DFT results

We ran DFT (PBE) on HfZr3Si4 (Pm) and found that its cell volume is 140.7 Å³ and its number of formula units Z is 1. We ran PET-OMat-S (machine-learned potential) on Cd<sub>4</sub>SnTe<sub>5</sub> (I4/mmm) and found that its cell volume (20 atoms) is 591.6 Å³. When cubic magnesium peroxide is calculated with SevenNet-0 (machine-learned potential), the cell volume is 117.7 Å³ and the number of atoms in the cell is 12. We ran r2SCAN meta-GGA on Ti<sub>2</sub>P<sub>3</sub> (P6<sub>3</sub>/mmc) and found that its cell volume is 170.2 Å³ and its number of atoms in the cell is 10.